Simulation summary

| Formula | Space group | System | Method | Adsorption energy of whole H2O in r2SCAN [eV] |
|---|---|---|---|---|
| Hf₅CN₄ | R3̄m | (101̄10) surface plane | r²SCAN | -0.77 |
| La₄YTe₇ | Cm | (001) surface plane | r²SCAN | -1.04 |